Calculated properties

formula  space group  method  remark  electronic permittivity  refractive index  birefringence  reflectance below the gap  electronic polarisability [Å³ per formula unit]  highest polar longitudinal frequency [cm-1]
orthorhombic RbSbB₂O₆  Pmn2₁  r2SCAN  has imaginary modes  2.78  1.67  0.067  0.063  11.9  1510